Computed values

With r²SCAN, we obtain for In3Rh6Li7 (No. 166) a magnetic moment of 0.00 μB/formula unit.
With r²SCAN, we obtain for InPd3H (No. 221) a magnetic moment of 0.00 μB/formula unit.
Calculations on TaInMn2O6 (No. 146) with PBEsol+SOC yield a magnetic moment of 0.00 μB/formula unit.
With SOGGA, we obtain for AlCuTi (No. 74) a magnetic moment of 0.87 μB/formula unit.
Calculations on CoLaGe3 (No. 107) with r²SCAN yield a magnetic moment of 0.00 μB/formula unit.
With r²SCAN, we obtain for NiSi8 (No. 160) a magnetic moment of 0.00 μB/formula unit.
Calculations on AlNi3Ca2 (No. 166) with r²SCAN yield a magnetic moment of 0.00 μB/formula unit.
With HSE, we obtain for CrBaP2O7 (No. 2) (remark: other calculations of this phase find no net moment) a magnetic moment of 4.00 μB/formula unit.
With r²SCAN, we obtain for α-Ga4GeO8 (No. 12) a magnetic moment of 0.00 μB/formula unit.
Calculations on spinel Cu2GeO4 (I41/amd) with r2SCAN+U yield a magnetic moment of 0.00 μB/formula unit.
Calculations on GaIn3N4 (No. 121) with r2SCAN+rVV10 yield a magnetic moment of 0.00 μB/formula unit.
Calculations on Th2SbN2 (I4/mmm) with r2SCAN+rVV10 yield a magnetic moment of 0.00 μB/formula unit.